DFT results

| crystal | space group | functional | result |
|---|---|---|---|
| Li₂MnF₅ | C2/c | r2SCAN+U | rms vibrational amplitude of Li in the a direction at 298 K 0.123 Å; √⟨u_b²⟩ of Li at 298 K 0.121 Å; Li c-axis RMS displacement at 298 K 0.167 Å; rms vibrational amplitude of Mn in the a direction at 298 K 0.095 Å; √⟨u_b²⟩ of Mn at 298 K 0.081 Å; Mn c-axis RMS displacement at 298 K 0.083 Å |
| Ba2U2O7 | Imma | r2SCAN+U | rms vibrational amplitude of Ba in the a direction at 298 K 0.088 Å; √⟨u_b²⟩ of Ba at 298 K 0.105 Å; Ba c-axis RMS displacement at 298 K 0.120 Å; rms vibrational amplitude of U in the a direction at 298 K 0.060 Å; √⟨u_b²⟩ of U at 298 K 0.062 Å; U c-axis RMS displacement at 298 K 0.064 Å |
| Mg₃₀CdZnO₃₂ | P4/mmm | DFT-r2SCAN | Mg c-axis RMS displacement at 298 K 0.064 Å; u_rms of Mg perpendicular to c at 298 K 0.064 Å; Cd c-axis RMS displacement at 298 K 0.058 Å; u_rms of Cd perpendicular to c at 298 K 0.058 Å; Zn c-axis RMS displacement at 298 K 0.056 Å; u_rms of Zn perpendicular to c at 298 K 0.073 Å |
| K₂Pd₃Se₄ | Fddd | r2SCAN+rVV10 | rms vibrational amplitude of Se in the a direction at 298 K 0.145 Å; √⟨u_b²⟩ of Se at 298 K 0.150 Å |
| GaGeMoO₆ | P4₂nm | r2SCAN+U | Ga c-axis RMS displacement at 298 K 0.054 Å; u_rms of Ga perpendicular to c at 298 K 0.062 Å; Ge c-axis RMS displacement at 298 K 0.050 Å; u_rms of Ge perpendicular to c at 298 K 0.055 Å; Mo c-axis RMS displacement at 298 K 0.047 Å; u_rms of Mo perpendicular to c at 298 K 0.052 Å |
| SrPdO3 | Cmcm | DFT-r2SCAN | rms vibrational amplitude of Sr in the a direction at 298 K 0.064 Å; √⟨u_b²⟩ of Sr at 298 K 0.076 Å; Sr c-axis RMS displacement at 298 K 0.072 Å; rms vibrational amplitude of Pd in the a direction at 298 K 0.050 Å; √⟨u_b²⟩ of Pd at 298 K 0.056 Å; Pd c-axis RMS displacement at 298 K 0.053 Å |
| BaSrMgP₂ | Cmc2₁ | r2SCAN+rVV10 | rms vibrational amplitude of Mg in the a direction at 298 K 0.090 Å; √⟨u_b²⟩ of Mg at 298 K 0.099 Å; Mg c-axis RMS displacement at 298 K 0.112 Å; rms vibrational amplitude of P in the a direction at 298 K 0.087 Å; √⟨u_b²⟩ of P at 298 K 0.096 Å; P c-axis RMS displacement at 298 K 0.104 Å |
| BaSr₂CuF₈ | P1̄ | DFT-r2SCAN | rms vibrational amplitude of Cu in the a direction at 298 K 0.131 Å; √⟨u_b²⟩ of Cu at 298 K 0.109 Å; Cu c-axis RMS displacement at 298 K 0.101 Å; rms vibrational amplitude of F in the a direction at 298 K 0.133 Å; √⟨u_b²⟩ of F at 298 K 0.129 Å; F c-axis RMS displacement at 298 K 0.129 Å |
| cotunnite-type manganese(II) fluoride | - | r2SCAN+U | rms vibrational amplitude of Mn in the a direction at 298 K 0.090 Å; √⟨u_b²⟩ of Mn at 298 K 0.094 Å; Mn c-axis RMS displacement at 298 K 0.095 Å; rms vibrational amplitude of F in the a direction at 298 K 0.110 Å; √⟨u_b²⟩ of F at 298 K 0.108 Å; F c-axis RMS displacement at 298 K 0.110 Å |
| Cu₂Ge₃O₈ | C2/m | DFT-r2SCAN | rms vibrational amplitude of O in the a direction at 298 K 0.071 Å; √⟨u_b²⟩ of O at 298 K 0.064 Å; O c-axis RMS displacement at 298 K 0.069 Å |
| Sr2GdRuO6 | P21/c | DFT-r2SCAN | rms vibrational amplitude of Sr in the a direction at 298 K 0.089 Å; √⟨u_b²⟩ of Sr at 298 K 0.091 Å; Sr c-axis RMS displacement at 298 K 0.089 Å; rms vibrational amplitude of Gd in the a direction at 298 K 0.065 Å; √⟨u_b²⟩ of Gd at 298 K 0.065 Å; Gd c-axis RMS displacement at 298 K 0.067 Å |
| NaEuAsS₄ | Ama2 | DFT-r2SCAN | rms vibrational amplitude of Na in the a direction at 298 K 0.334 Å; √⟨u_b²⟩ of Na at 298 K 0.165 Å; Na c-axis RMS displacement at 298 K 0.122 Å; rms vibrational amplitude of Eu in the a direction at 298 K 0.113 Å; √⟨u_b²⟩ of Eu at 298 K 0.122 Å; Eu c-axis RMS displacement at 298 K 0.142 Å |
| chalcopyrite-type zinc germanium phosphide | - | DFT-r2SCAN | Zn c-axis RMS displacement at 298 K 0.094 Å; u_rms of Zn perpendicular to c at 298 K 0.093 Å; Ge c-axis RMS displacement at 298 K 0.077 Å; u_rms of Ge perpendicular to c at 298 K 0.079 Å; P c-axis RMS displacement at 298 K 0.080 Å; u_rms of P perpendicular to c at 298 K 0.080 Å |
| Sr₃NiScO₆ | C2/c | r2SCAN+U | rms vibrational amplitude of Sc in the a direction at 298 K 0.061 Å; √⟨u_b²⟩ of Sc at 298 K 0.068 Å; Sc c-axis RMS displacement at 298 K 0.064 Å; rms vibrational amplitude of O in the a direction at 298 K 0.078 Å; √⟨u_b²⟩ of O at 298 K 0.083 Å; O c-axis RMS displacement at 298 K 0.080 Å |
| Ba2SrCaSb2O | Immm | r2SCAN+rVV10 | rms vibrational amplitude of Ba in the a direction at 298 K 0.104 Å; √⟨u_b²⟩ of Ba at 298 K 0.102 Å; Ba c-axis RMS displacement at 298 K 0.114 Å; rms vibrational amplitude of Sr in the a direction at 298 K 0.095 Å; √⟨u_b²⟩ of Sr at 298 K 0.084 Å; Sr c-axis RMS displacement at 298 K 0.100 Å |
| GaOF | P41212 | DFT-r2SCAN | Ga c-axis RMS displacement at 298 K 0.063 Å; u_rms of Ga perpendicular to c at 298 K 0.085 Å; O c-axis RMS displacement at 298 K 0.071 Å; u_rms of O perpendicular to c at 298 K 0.093 Å; F c-axis RMS displacement at 298 K 0.081 Å; u_rms of F perpendicular to c at 298 K 0.109 Å |
| ZnSnSbAs | Cc | r2SCAN+rVV10 | rms vibrational amplitude of Zn in the a direction at 298 K 0.120 Å; √⟨u_b²⟩ of Zn at 298 K 0.121 Å; Zn c-axis RMS displacement at 298 K 0.120 Å; rms vibrational amplitude of Sn in the a direction at 298 K 0.105 Å; √⟨u_b²⟩ of Sn at 298 K 0.106 Å; Sn c-axis RMS displacement at 298 K 0.104 Å |
| LaAgO₃ | Pbcm | DFT-r2SCAN | rms vibrational amplitude of O in the a direction at 298 K 0.093 Å; √⟨u_b²⟩ of O at 298 K 0.090 Å; O c-axis RMS displacement at 298 K 0.080 Å |
| AuCrSe₄ | P2/m | DFT-r2SCAN | rms vibrational amplitude of Se in the a direction at 298 K 0.097 Å; √⟨u_b²⟩ of Se at 298 K 0.087 Å; Se c-axis RMS displacement at 298 K 0.098 Å |